First-principles data

Q: What does r²SCAN+rVV10 give for orthorhombic Ba3 Bi1 Br2 (Immm, #71)?
A: The slope of wavenumber versus pressure for the highest mode at the Brillouin zone centre is 7.65 cm⁻¹ per GPa, the mode Grüneisen parameter of the highest-frequency zone-center phonon is 1.66, the pressure slope dν/dP of the highest-wavenumber Raman band is 8.56 cm⁻¹ per GPa, the γ$_{min}$ for Γ-point modes with ω > 50 cm⁻¹ is 1.15, the bulk modulus under hydrostatic pressure is 26 GPa and the maximum zone-center phonon frequency without the nonanalytic correction is 122 cm^-1.